Calculated properties

## Fe5 Pt4 (I4/mmm, no. 139)
r2SCAN+DMFT at 600 K with a fixed double counting, paramagnetic, with an assumed rate for phonons results
DMFT-calculated specific electrical resistance at 600 K: 75 μΩ-cm
S(600 K) from paramagnetic DMFT: -5 μV/K